- Zn4Ni3 in #176: r2SCAN density 8.68 g/cm³, signed distance to the hull of all other phases (positive above) 66 meV per atom, crystal binding energy relative to isolated atoms 2.99 eV per atom, DOS at the Fermi level 0.48 per eV per atom
- Zr6Tl3N4 in #187: r2SCAN density 9.34 g/cm³, crystal binding energy relative to isolated atoms 5.81 eV per atom, DOS at the Fermi level 0.549 per eV per atom
- Al3Co2La3 in #12: r2SCAN density 5.74 g/cm³, signed distance to the hull of all other phases (positive above) 60 meV per atom, crystal binding energy relative to isolated atoms 4.34 eV per atom, DOS at the Fermi level 0.49 per eV per atom
- Be8RuMg7Si16P32 in #1: r2SCAN density 2.49 g/cm³, signed distance to the hull of all other phases (positive above) 88 meV per atom, crystal binding energy relative to isolated atoms 4.02 eV per atom